DFT results

According to r2SCAN, NaCu3Zr2O6 (C2/m) has a cell volume V of 330.0 Å³ and a number of atoms in the cell of 24. At the r2SCAN level, Sr₈Pt₂In (C2/m) shows a cell volume V of 828.5 Å³ and a number of formula units Z of 2. According to PBE, TiHfCN (P4/mmm) has a cell volume V (Z = 1) of 44.90 Å³. At the PBEsol level, Nb2Mo (I4/mmm) shows a cell volume V (Z = 2) of 99.93 Å³ and a volume per atom of 16.66 Å³. At the r2SCAN+rVV10 level, RbK₂HfI₈ (P2/m) shows a cell volume V (12 atoms) of 561.5 Å³. At the r2SCAN+U level, Li3FeSiO5 (P1) shows a cell volume V of 160.8 Å³, a number of atoms in the cell of 20 and a volume per atom of 8.040 Å³. At the r2SCAN level, Sn₄C₉Si₃ (P3m1) shows a cell volume V (16 atoms) of 211.4 Å³. At the r2SCAN level, La2RhIrO6 (C2/m) shows a cell volume V (20 atoms) of 248.6 Å³ and a volume per atom of 12.43 Å³. At the PBEsol level, TaNbCo₄Ga₂ (P4/mmm) shows a cell volume V (8 atoms) of 101.5 Å³. According to optB86b-vdW, cubic rubidium borohydride (F4̄3m) has a cell volume V (24 atoms) of 326.2 Å³. According to r2SCAN+rVV10, Sn₅O₆ (P2₁/c) has a cell volume V (Z = 2) of 379.3 Å³. At the AM05 level, KNa2CaH5 (Immm) shows a cell volume V of 312.8 Å³ and a number of atoms in the cell of 18. At the RPBE level, langbeinite-type thallium cadmium sulfate shows a cell volume V of 1268 Å³, a number of formula units Z of 4 and a volume per atom of 16.69 Å³. According to SevenNet-l3i5 (machine-learned potential), VMn₂Al₅ (I4/mmm) has a cell volume V of 221.3 Å³ and a number of atoms in the cell of 16. At the rVV10 level, magnesium zirconate (MgZrO₃) (I4/mcm) shows a cell volume V of 256.7 Å³ and a number of atoms in the cell of 20. At the r2SCAN level, Sr₆In₂N (Fm3̄m) shows a cell volume V (Z = 4) of 1242 Å³.